Calculated properties

Calculations on Ca2GaSn (No. 123) with hybrid DFT (HSE06) yield a unit-cell volume (Z = 1) of 108.0 Å³ and a volume per atom of 27.00 Å³.
Calculations on MgTi4C2N3 (No. 194) with DFT (r2SCAN) yield a volume of the conventional unit cell (Z = 2) of 200.0 Å³.
Calculations on HfTaC2 (No. 166) with revPBE yield a unit cell volume (hexagonal axes) of 143.6 Å³ and a number of formula units Z of 3.
Calculations on CrOsO4 (P21/c) with r2SCANh yield a unit cell volume (24 atoms) of 248.4 Å³ and a volume per atom of 10.35 Å³.
With AM05, we obtain for tantalum nitride (TaN) (No. 221) a unit cell volume (6 atoms) of 74.65 Å³.
Calculations on Ti3MoAl2 (No. 164) with DFT-PBE yield a unit cell volume of 96.60 Å³ and a number of atoms in the cell of 6.
With r2SCAN+rVV10, we obtain for IrPt3Si8 (No. 221) a cell volume V (Z = 1) of 187.5 Å³.
With PET-OMAD-S (machine-learned potential), we obtain for Zn2Sb2O7 (No. 12) a unit cell volume (Z = 2) of 315.9 Å³ and a volume per atom of 14.36 Å³.
With r2SCAN+rVV10, we obtain for Zn2PoO3Cl2 (No. 33) a volume of the unit cell of 557.4 Å³ and a number of formula units Z of 4.
Calculations on cobalt monoboride (CoB) (No. 62) with DFT-PBEsol yield a unit cell volume (Z = 4) of 60.16 Å³.
With optB88-vdW, we obtain for OsPdAs (F-43m) a unit-cell volume (12 atoms) of 198.9 Å³ and a volume per atom of 16.58 Å³.
Calculations on La2NiSnS6 (No. 26) with r2SCAN+rVV10 yield a unit-cell volume of 1701 Å³ and a number of formula units Z of 8.
Calculations on cubic perovskite SrTaO3 with DFT (r2SCAN) yield a unit-cell volume of 65.55 Å³ and a number of atoms in the cell of 5.
With PET-OMAD-S (machine-learned potential), we obtain for Al5B2N7 (No. 160) a volume of the unit cell (hexagonal axes) of 386.4 Å³ and a number of atoms in the cell of 42.
Calculations on Sc4SiPS2 (No. 66) with PET-OMat-S (machine-learned potential) yield a cell volume of 600.0 Å³ and a number of formula units Z of 4.
With DFT (r2SCAN), we obtain for Mg3Nd (Fm-3m) a cell volume of 420.5 Å³, a number of atoms in the cell of 16 and a volume per atom of 26.28 Å³.
Calculations on Ag4C2S3O3 (No. 6) with DFT-PBEsol yield a cell volume V (12 atoms) of 213.5 Å³.
Calculations on BaZnGa2Al (No. 119) with SOGGA yield a cell volume V (Z = 2) of 211.4 Å³.
With MACE-MPA-0 (machine-learned potential), we obtain for MgReN2 (No. 194) a unit cell volume (8 atoms) of 78.07 Å³.
With hybrid DFT (HSE06), we obtain for CoRhFeGa (No. 47) a unit cell volume of 51.74 Å³, a number of atoms in the cell of 4 and a volume per atom of 12.93 Å³.
With DFT-PBEsol, we obtain for SnGeO4 (No. 109) a volume of the conventional unit cell of 259.4 Å³ and a number of formula units Z of 4.
Calculations on InGaSb2 (P2/m) with PET-MAD-S 1.6 (machine-learned potential) (remark: doubtful) yield a cell volume V (4 atoms) of 105.2 Å³.
Calculations on MgHgZn2Se4 (No. 121) with hybrid DFT (HSE06) yield a conventional cell volume of 406.5 Å³, a number of formula units Z of 2 and a volume per atom of 25.40 Å³.
With DFT-PBEsol, we obtain for Sn4Pb2STe5 (No. 156) a unit cell volume of 366.2 Å³ and a number of formula units Z of 1.